First-principles data

| compound | symmetry | method | absorption of a small sphere in water (400 to 700 nm) [μm²/μm³] | absorption of a small sphere in water (700 to 1350 nm) [μm²/μm³] |
|---|---|---|---|---|
| tetragonal Zr₄Si₃Sb₅ | P4̄m2, #115 | DFT (r2SCAN) | 9.2 | 4.6 |
| orthorhombic Ga₃Ru₄Ge | Pmmm, #47 | DFT (r2SCAN) | 15 | 12 |
| rhombohedral Pd₆La₂BSb | R3̄m, #166 | DFT (r2SCAN) | 19 | 6.9 |
| Nb4Ir5Al | P4/mmm | DFT (r2SCAN) | 8.8 | 6.8 |
| orthorhombic Au₆Ca₂Ba | Immm, #71 | DFT (r2SCAN) | 22 | 8.9 |
| Hf3RhC | Cmcm | DFT (r2SCAN) | 17 | 4.8 |
| Sc4Ir2PtZn | R-3m | DFT (r2SCAN) | 22 | 5.5 |
| cubic GaRhRuSi | F4̄3m, #216 | DFT (r2SCAN) | 13 | 6.3 |
| tetragonal SnRhNiLaAs | P4/nmm, #129 | DFT (r2SCAN) | 17 | 5.8 |
| cubic BiPtY | F4̄3m, #216 | r²SCAN+rVV10 | 11 | 2.4 |
| orthorhombic In₄RuNiSr₂ | Amm2, #38 | DFT (r2SCAN) | 22 | 6.2 |
| tetragonal Cu₅NiMg₂ | P4/mmm, #123 | DFT (r2SCAN) | 26 | 3.1 |
| La3Zn3Al8 | Immm | DFT (r2SCAN) | 11 | 3.8 |
| cubic AuCu₄Ti | F4̄3m, #216 | DFT (r2SCAN) | 13 | 4.8 |
| tetragonal ZnAg₃Pd₄ | I4/mmm, #139 | DFT (r2SCAN) | 21 | 5.3 |
| hexagonal SnRhHf | P6̄2c, #190 | DFT (r2SCAN) | 10 | 3.2 |